DFT results

## rhombohedral S (space group R-3)
derived from diffusion Monte Carlo on cohesion (with LDA's fixed nodes) and from the RPA on formation and cohesion (on r2SCAN's orbitals) results
cohesive energy missed by the RPA: 0.11 eV per atom